| Crystal | Space group | Functional | Result |
|---|---|---|---|
| SmBiW2O9 | Pnma | optB86b-vdW | volume of the unit cell 738.4 Å³; number of formula units Z 4 |
| NbCrC | P3m1 | LDA | conventional cell volume (Z = 1) 34.33 Å³ |
| Ti2TaNb | F-43m | r²SCAN | cell volume V 283.5 Å³; number of formula units Z 4 |
| ZrNF | Pmmn | r²SCAN+D4 | volume of the conventional unit cell 76.32 Å³; number of atoms in the cell 6 |
| SiS2 | P3221 | GGA-PBEsol | unit-cell volume 188.9 Å³; number of atoms in the cell 9 |
| Gd4PbSb2 | I-42d | r²SCAN+rVV10 | volume of the unit cell (28 atoms) 806.7 Å³ |
| CoRhAs2 | Pmn2_1 | r²SCAN | cell volume V (8 atoms) 115.8 Å³; volume per atom 14.48 Å³ |
| Ta2MoCN2 | Amm2 | GGA-PBEsol | unit-cell volume (12 atoms) 134.4 Å³ |
| Cu6Zn2N | P4/mmm | GGA-PBEsol | cell volume V (Z = 1) 105.3 Å³ |
| GaTaO4 | P2_1 | HSEsol | unit cell volume (12 atoms) 120.4 Å³ |
| MgCdSe2 | R-3m | PET-OMAD-S (machine-learned potential) | unit cell volume (hexagonal axes) 256.4 Å³; number of formula units Z 3; volume per atom 21.37 Å³ |
| FeF3 | Im-3 | HSE | unit-cell volume (Z = 8) 449.6 Å³; volume per atom 14.05 Å³ |